Calculated properties

CsCaP3O9 (space group Pnma) by r2SCAN+SOC → valence spin splitting 0.00 meV, valence spin splitting coefficient α 0.00 eV Å, conduction spin splitting 0.00 meV, conduction spin splitting coefficient α 0.00 eV Å